DFT results

Mn2HfZr2S8 (space group C2/m) was studied in LDA (VWN) (remark: another spin order may be lower), where its net magnetic moment equals 9.54 μB per formula unit.